1. YScCTe [P63mc], (11-20) surface, 5.5 Å film: HSE06 (remark: doubtful: this k-mesh is coarse for a metal) surface electron affinity χ 3.42 eV
2. AlKTe₂ (100) surface [I4/mcm, no. 140], Te-terminated, with KAl beneath, from the bulk band edges: HSE06 surface electron affinity χ 3.44 eV
3. aeschynite-type WCrYO₆ (210) surface, terminated by O (out of 7 O), with 3 O, O, YW, Cr, CrW, 6 O (out of 7 O) and O beneath, from the bulk band edges: HSE06 surface electron affinity χ 3.45 eV
4. NdSr₂SbO₆ (010) surface [P2₁/c, no. 14], O-terminated, with O and SrO beneath, from the bulk band edges: HSE06 (remark: 4f levels left out) surface electron affinity χ 1.43 eV
5. Tl₂YNaCl₆ (112̄0) surface [R3̄, no. 148], film 3.8 angstroms in thickness: r2SCAN surface electron affinity χ 3.23 eV
6. HoOF [R-3m], (10-11) surface, ending in F over Ho, from the bulk band edges: HSE06 (remark: 4f levels left out) surface electron affinity χ 1.53 eV
7. orthorhombic-I zirconium oxide (011) surface [Pbca, no. 61], Zr-terminated, with 2 O beneath, from the bulk band edges: r2SCAN surface electron affinity χ 2.41 eV; vs experimental value: ZrO2 (phase not stated): surface electron affinity = 2.5 eV
8. Hg1212 (Hg1212), (001) surface, O-terminated, with Ba beneath, from the bulk band edges: HSE06 surface electron affinity χ 2.21 eV
9. AlCdSbTe (112̄0) surface [R3m, no. 160], AlCdSbTe-terminated, with AlCdSbTe beneath, from the bulk band edges: HSE06 surface electron affinity χ 3.59 eV
10. Cu₂SrGeS₄ (101̄0) surface [P3₂21, no. 154], S-terminated, with Ge beneath, from the bulk band edges: HSE06 surface electron affinity χ 3.12 eV
11. NH4K5Zn4Sn5S17 [I-4m2], (100) surface, ending in S over 2 K, Sn and ZnS5, from the bulk band edges: r2SCAN+rVV10 surface electron affinity χ 3.19 eV
12. BiAsSe3, neutral Se vacancy (next to 3 Bi) in a sheet, 45-atom cell: SCAN+rVV10 (remark: doubtful) electron affinity χ 4.89 eV
13. MgNi2O4 [I41/a], (110) surface, ending in O over Ni2O2, from the bulk band edges: HSE06 surface electron affinity χ 5.41 eV
14. Bi₂O₆S (110) surface [C2/c, no. 15], Bi-terminated, with Bi and 5 O beneath, from the bulk band edges: r2SCAN surface electron affinity χ 2.32 eV
15. MgCaGe (100) surface [Pnma, no. 62], Ca-terminated, with Mg beneath, from the bulk band edges: HSE06 surface electron affinity χ 1.82 eV
16. lutetium orthoarsenate (110) surface [I4₁/amd, no. 141], terminated by 2 O, with LuAs beneath, from the bulk band edges: r2SCAN surface electron affinity χ 3.85 eV
17. AlBi₂Se₂BrCl₄ (010) surface [P1̄, no. 2], terminated by a half-occupied layer of Br, with Cl beneath, from the bulk band edges: HSE06 surface electron affinity χ 4.88 eV
18. Al2Ge2O7 [C2/c], (110) surface, ending in half a plane of Ge2O2 over O, from the bulk band edges: r2SCAN surface electron affinity χ 3.46 eV
19. AlCu₂BSe₄ (110) surface [I4̄, no. 82], Se-terminated, with CuAl beneath, from the bulk band edges: HSE06 surface electron affinity χ 3.18 eV
20. SnGa₂NiO₆ (112̄0) surface [R3, no. 146], O-terminated, with O and O beneath, from the bulk band edges: HSE06 surface electron affinity χ 5.36 eV
21. wolframite-type magnesium wolframate (110) surface, O-terminated, with O beneath, from the bulk band edges: r2SCAN surface electron affinity χ 4.99 eV
22. Pb5S2SeTe2 [Imm2], (010) surface, 12.4 Å film: r2SCAN surface electron affinity χ 3.22 eV
23. GaBa₃S₄Br (100) surface [Pnma, no. 62], Br-terminated, with S beneath, from the bulk band edges: r2SCAN+rVV10 surface electron affinity χ 2.59 eV
24. barium copper sulfide fluoride (100) surface [P4/nmm, no. 129], film 8.1 angstroms in thickness: PBEsol surface electron affinity χ 1.87 eV
25. SnGe₅ (010) surface [P2₁/m, no. 11], H-terminated 8.2 Å slab: rev-vdW-DF2 surface electron affinity χ 3.95 eV
26. Cu₂SiSe₃ (010) surface [Cc, no. 9], film 17.4 angstroms in thickness: r2SCAN surface electron affinity χ 4.66 eV
27. BaAl4O7 [Pnma], (010) surface, ending in Al over 2 O, from the bulk band edges: r2SCAN surface electron affinity χ 2.21 eV
28. thorium titanate (110) surface [C2/c, no. 15], O-terminated, with O and ThTiO beneath, from the bulk band edges: HSE06 surface electron affinity χ 2.64 eV
29. CdHg₂S₃ (110) surface [Cmc2₁, no. 36], HgCdS₂-terminated, with Hg₂S₂ beneath, from the bulk band edges: r2SCAN+rVV10 surface electron affinity χ 5.36 eV
30. Al₂Cu₂TeSe₃ (110) surface [C2, no. 5], Cu-terminated, with Se beneath, from the bulk band edges: r2SCAN surface electron affinity χ 3.71 eV
31. M-type gadolinium orthotantalate (110) surface, film 4.8 angstroms in thickness: PBEsol+SOC surface electron affinity χ 2.51 eV
32. In₅Bi₃S₁₂ (101̄) surface [C2/m, no. 12], S-terminated, with S and In beneath, from the bulk band edges: r2SCAN surface electron affinity χ 4.49 eV